Calculated properties

Task: estimate the r2SCAN+rVV10 result for the (101) surface of Al2BiAs in I-42d (ending in half a plane of Al over Bi).
Answer: outward displacement of the outermost Al atoms relative to the slab centre -1.94 Å

Task: estimate the r2SCAN result for a Ba5V3O12F(10-11) slab in P63/m (a half-occupied layer of O termination above Ba, a half-occupied layer of O and O).
Answer: outward displacement of the outermost O atoms relative to the slab centre -0.10 Å

Q: What does r2SCAN give for ZrTi2Sb in Cmcm?
A: The shear modulus of elasticity is 41.9 GPa, the Young's modulus of elasticity is 112 GPa, the transverse contraction ratio is 0.34, the density is 6.41 g/cm³, the bulk modulus is 117 GPa and the universal anisotropic index is 6.8.

Task: estimate the r2SCAN result for BAl4PSb2As2 in Pm.
Answer: ΔH_mix relative to BAl4PSb4 (R3m) and BAl4PAs4 (R3m) 26.30 meV/atom